Simulation summary

BaW3Se3 (P63/m) by optPBE-vdW → cell volume V 324.9 Å³, number of formula units Z 2
CdZnSeTe (R3m) by PBE → conventional cell volume (hexagonal axes, 12 atoms) 353.0 Å³, volume per atom 29.41 Å³
Mn2BaO3 (#71) by r2SCAN → volume of the unit cell 167.5 Å³, number of formula units Z 2
Ta5Hf4C6 (#8) by PBEsol → conventional cell volume (Z = 2) 398.1 Å³
V6BaO11 (#194) by PBEsol → unit cell volume 369.0 Å³, number of formula units Z 2, volume per atom 10.25 Å³
CuBa10B5N12 (#74) by r2SCAN+rVV10 → unit cell volume (112 atoms) 2202 Å³
Cs3V4O8(TeO3)2Cl (Pnnm) by r2SCAN+U → conventional cell volume 910.1 Å³, number of atoms in the cell 48
SnPb2SSe2 (#164) by r2SCAN → unit-cell volume (Z = 1) 166.8 Å³, volume per atom 27.80 Å³
TlAlPAs (P3m1) by LDA → volume of the conventional unit cell (8 atoms) 194.9 Å³
Fe2As (#129) by r2SCAN → volume of the conventional unit cell (Z = 2) 83.86 Å³
Ga2Ru (#123) by r2SCAN-L → conventional cell volume (Z = 1) 50.88 Å³
GeAs (#160) by r2SCAN → unit cell volume (hexagonal axes, 12 atoms) 303.6 Å³, volume per atom 25.30 Å³
Mo6W5V (#71) by r2SCAN → conventional cell volume (24 atoms) 373.4 Å³
ZnSr5 (#12) by r2SCAN → cell volume V (12 atoms) 568.2 Å³, volume per atom 47.35 Å³
Ge5Se2Te3 (#166) by PBEsol → unit cell volume (hexagonal axes) 718.5 Å³, number of formula units Z 3
SnLa3N2 (#139) by AM05 → unit cell volume (Z = 2) 291.2 Å³
SnMg3Si2N6 (#157) by PBE+D3 → unit cell volume (Z = 1) 143.7 Å³, volume per atom 11.98 Å³
PdNiBaP4 (#119) by HISS+SOC → conventional cell volume (14 atoms) 257.4 Å³
PdTe2 (P-3m1) by PBE → cell volume V 75.34 Å³, number of atoms in the cell 3
Si-III by B3PW91 → volume of the conventional unit cell (16 atoms) 292.2 Å³, volume per atom 18.26 Å³
Ra3CoC3N3 (#176) by r2SCAN → volume of the unit cell (Z = 2) 442.8 Å³, volume per atom 22.14 Å³
GaPt2Ti (#194) by BLYP → volume of the conventional unit cell (8 atoms) 138.2 Å³
CoYSi (#129) by PBEsol → volume of the conventional unit cell 101.1 Å³, number of atoms in the cell 6
CdO (R3m) by HSE06 → cell volume V (hexagonal axes) 392.0 Å³, number of formula units Z 12
VGaO4 (#2) by r2SCAN+U → volume of the conventional unit cell 450.7 Å³, number of atoms in the cell 36
La3CTe (Pnma) by r2SCAN+rVV10 → conventional cell volume 553.8 Å³, number of formula units Z 4
BiSn3Au3Sb2 (#1) by PBEsol → volume of the unit cell 227.7 Å³, number of formula units Z 1
In4Pt3Ba (#123) by r2SCAN → unit cell volume (Z = 1) 187.2 Å³
Ni3Ge2 (#166) by r2SCAN → unit cell volume (hexagonal axes, Z = 6) 388.5 Å³
Sn4Cu (#68) by PBE → volume of the unit cell (20 atoms) 499.9 Å³
Bi2Sn2NaK (#99) by r2SCAN+SOC → unit cell volume 226.6 Å³, number of formula units Z 1
Ag2MgSr (#166) by HISS → volume of the unit cell (hexagonal axes) 326.0 Å³, number of atoms in the cell 12